Computed values

tetragonal strontium titanium trioxide | rigid-ion Morse (force field) (remark: doubtful) | unit cell volume: 241.4 Å³ | number of formula units Z: 4 | volume per atom: 12.07 Å³
Mg$_2$CdZn$_5$S$_8$ (R3m, #160) | PET-OMat-S (machine-learned potential) | unit cell volume (hexagonal axes): 1038 Å³ | number of atoms in the cell: 48 | volume per atom: 21.62 Å³
Mg$_2$CdZnTe$_4$ (I-42m, #121) | DFT-PBEsol | unit cell volume: 1029 Å³ | number of formula units Z: 4
Mg3ZnCd2Te6 (Cm) | CHGNet 0.3.0 (machine-learned potential) | unit cell volume (24 atoms): 814.7 Å³
V3O4Se2 (P3m1) | rVV10 | unit cell volume (Z = 1): 117.7 Å³
Eu (europium) (P6$_3$/mmc, #194) | HSE12s | unit cell volume: 106.0 Å³ | number of atoms in the cell: 2
MgHgGe$_2$As$_3$P (P1, #1) | DFT (LDA) | unit cell volume (8 atoms): 191.4 Å³
SrLaHfTaO₄N₂ (P2₁, monoclinic) | DFT-HSE06 | unit cell volume (20 atoms): 268.6 Å³
HfTiV$_2$O$_8$ (Cm, #8) | DFT-PBEsol | unit cell volume (24 atoms): 282.7 Å³
VZr$_2$N$_3$ (I4/mmm, #139) | DFT-PBEsol (remark: not the ground state) | unit cell volume (12 atoms): 131.3 Å³ | volume per atom: 10.94 Å³
Co3Ru2 (P4/mmm) | MACE-MPA-0 (machine-learned potential) | unit cell volume: 121.5 Å³ | number of atoms in the cell: 10
InB$_2$N$_2$P (Cm, #8) | rVV10 | unit cell volume (Z = 2): 177.5 Å³
TiNi2Si2 (I4/mmm) | HSEsol | unit cell volume: 123.4 Å³ | number of atoms in the cell: 10 | volume per atom: 12.34 Å³
NaLi$_{15}$O$_8$ (F-43m, #216) | DFT-r2SCAN | unit cell volume: 807.4 Å³ | number of formula units Z: 4 | volume per atom: 8.410 Å³
OsMoCl$_8$ (P2, #3) | r2SCAN+U | unit cell volume: 261.3 Å³ | number of formula units Z: 1 | volume per atom: 26.13 Å³
NbCd$_3$ (Pm-3m, #221) | DFT (LDA) | unit cell volume: 72.87 Å³ | number of formula units Z: 1
VW$_7$ (Im-3m, #229) | DFT-r2SCAN | unit cell volume (Z = 2): 249.6 Å³ | volume per atom: 15.60 Å³
Mg$_2$Pb$_2$S$_2$TeSe (Pm, #6) | DFT (LDA) | unit cell volume: 237.2 Å³ | number of atoms in the cell: 8 | volume per atom: 29.65 Å³
P$_2$SeS$_4$ (I-4, #82) | DFT-r2SCAN | unit cell volume: 1440 Å³ | number of formula units Z: 8
CsNaSeO$_4$ (P-3m1, #164) | AM05 | unit cell volume (14 atoms): 259.7 Å³ | volume per atom: 18.55 Å³
Co2NiSi3P6 (C2) | DFT-HSE06 | unit cell volume: 389.8 Å³ | number of formula units Z: 2
Cd$_2$MgZnO$_4$ (P1, #1) | MACE-MPA-0 (machine-learned potential) | unit cell volume (16 atoms): 231.3 Å³ | volume per atom: 14.45 Å³
BaP2O6 (Pna21) | DFT-r2SCAN | unit cell volume (Z = 4): 506.9 Å³
Na$_3$CuSc$_2$In$_2$S$_8$ (P2/m, #10) | r2SCAN+rVV10 | unit cell volume (32 atoms): 632.3 Å³